With r²SCAN, we obtain for Mn₂As (P4/nmm) (remark: the magnetic order is undecided) a total magnetization per formula unit of 0.00 μ_B.
With GGA-PBEsol, we obtain for Dy5Sc3Ir2In2 (F-43m) (remark: 4f moments left out) a magnetic moment per formula unit of 0.00 μB.